Simulation summary

Calculations on monolayer WS₂ on an IrTe₂ electrode with r²SCAN+rVV10 yield a work function of the contact of 5.115 eV.